{"formula": "La2PdAu3Sn2", "sg": "P3m1", "xc": "r2SCAN meta-GGA", "states at the Fermi level per eV per atom of its element (La 5d)": 0.86, "states at the Fermi level per eV per atom of its element (La 4f)": 0.089, "states at the Fermi level per eV per atom of its element (Pd 4d)": 0.39, "states at the Fermi level per eV per atom of its element (Au 5d)": 0.12, "states at the Fermi level per eV per atom of its element (Sn 5s)": 0.040, "states at the Fermi level per eV per atom of its element (Sn 5p)": 0.87}
{"formula": "Sc2RhGeSi", "sg": "C2/m", "xc": "r2SCAN meta-GGA", "states at the Fermi level per eV per atom of its element (Sc 3d)": 0.70, "states at the Fermi level per eV per atom of its element (Rh 4d)": 0.43, "states at the Fermi level per eV per atom of its element (Ge 4s)": 0.011, "states at the Fermi level per eV per atom of its element (Ge 4p)": 0.14, "states at the Fermi level per eV per atom of its element (Si 3p)": 0.25}
{"formula": "La2AuGe3", "sg": "Imm2", "xc": "r2SCAN meta-GGA", "states at the Fermi level per eV per atom of its element (La 5d)": 0.89, "states at the Fermi level per eV per atom of its element (La 4f)": 0.089, "states at the Fermi level per eV per atom of its element (Au 5d)": 0.086, "states at the Fermi level per eV per atom of its element (Ge 4s)": 0.053, "states at the Fermi level per eV per atom of its element (Ge 4p)": 0.23}
{"formula": "La4CoGe2", "sg": "P2_1/m", "xc": "r2SCAN meta-GGA", "states at the Fermi level per eV per atom of its element (La 5d)": 0.48, "states at the Fermi level per eV per atom of its element (La 4f)": 0.057, "states at the Fermi level per eV per atom of its element (Co 3d)": 0.21, "states at the Fermi level per eV per atom of its element (Ge 4s)": 0.012, "states at the Fermi level per eV per atom of its element (Ge 4p)": 0.20}